Computed values

Crystal  Symmetry  System  Method  Heat of solution of P [eV]  Heat of solution of P at saturation [eV]  Change of volume by one atom of P [Å³]
MgNiSi2  P2_1/m  isolated P impurity  DFT-r2SCAN  -0.80  0.85  -2.8